Task: estimate the r2SCAN result for a Ni substitutional on Au (next to 6 Sb) in cubic Au₄GeSb₃ in Pm3̄m (1 in every 16 substituted).
Answer: cell parameter a 5.611 Å, mean distance between the dopant and its 6 nearest neighbours 2.531 Å and relative change in mean atomic volume -1.222 %

Task: estimate the r2SCAN with HSE06 band edges result for a Ba substitutional on Si in 4H-SiC in P6₃mc (site at 0 0 0, multiplicity 2, Wyckoff letter a).
Answer: (-/2-) defect level above the top of the valence band 2.05 eV and (-/2-) defect level below the bottom of the conduction band 1.10 eV

Task: estimate the r2SCAN+U result for triclinic rubidium plutonium oxide (RbPu₄O₁₂) in P1̄.
Answer: principal EFG component Vzz at the Rb site 2.78 ×10²¹ V/m², ηQ(Rb) 0.78, magnitude of CQ(Rb) 8.98 MHz and highest zero-field quadrupole resonance frequency of the Rb nuclei 4.92 MHz

Task: estimate the r2SCAN+rVV10 result for a cubic hafnium carbide (100)/rhombohedral NaTmS₂(0001) junction (remark: this method failed a lab check: work of separation).
Answer: W_sep 0.49 J/m^2

Q: What does r2SCAN+rVV10 with HSE06 band edges give for monolayer GaSe on RuO2(110) (remark: this method failed a lab check: a barrier's change between two contacts, against spectra)?
A: The φBn is 2.06 eV and the φBp is 0.926 eV.

Task: estimate the r2SCAN+U+rVV10 result for BaSr2MnCl8 in P2/m.
Answer: electron effective mass for density of states calculations 0.34 m_0, NC (300 K) 4.9e+18 cm⁻³, energy of the next same-spin conduction band above the lowest conduction band 0.96 eV, energy offset to the CBM of the other spin channel 0.15 eV, mh* 4.0 m_0 and density of states effective mass of holes 3.6 m_0

Q: What does r2SCAN give for monoclinic Ba₆Au₃Ga intermetallic in P2₁/m?
A: The formation energy from the elements is -0.54 eV/atom.

Q: What does r2SCAN+rVV10 give for triclinic C₁₄H₁₄Mn₂N₂O₁₆P₂ in P1̄?
A: The effective hole mass at 6 degrees from the direction perpendicular to the a–c plane is 31 m_0.